Computed values

DFT-r2SCAN gives tetragonal Sc2HfPd (P4/mmm, No. 123) a unit cell volume (4 atoms) of 81.72 Å³.

PET-OMat-S (machine-learned potential) predicts that MgCd2O3 (P-3m1) has a unit cell volume of 73.92 Å³, a number of atoms in the cell of 6 and a volume per atom of 12.32 Å³.

r²SCAN+D3(BJ) predicts that monoclinic Bi5SbTe9 (Cm, No. 8) has a unit cell volume of 1044 Å³, a number of atoms in the cell of 30 and a volume per atom of 34.79 Å³.

DFT-HSE06 predicts that Fe2AgIn3 (P4/mmm) (remark: doubtful: it relaxed to a cell whose proportions differ from the given one's by over 8%) has a unit cell volume of 112.8 Å³ and a number of atoms in the cell of 6.

rev-vdW-DF2 predicts that monoclinic NbMoTe4 (Pm, No. 6) has a unit cell volume (6 atoms) of 154.0 Å³.

DFT-PBEsol predicts that rhombohedral Sn2Si3CGe4 (R3m, No. 160) has a unit cell volume (hexagonal axes, 30 atoms) of 649.9 Å³.

DFT (LDA) gives PtPd2NiSi4 (Pm) a unit cell volume of 109.5 Å³, a number of formula units Z of 1 and a volume per atom of 13.68 Å³.

PET-OMAD-S (machine-learned potential) predicts that hexagonal Ti4C2SiSn (P-6m2, No. 187) has a unit cell volume of 108.5 Å³, a number of formula units Z of 1 and a volume per atom of 13.56 Å³.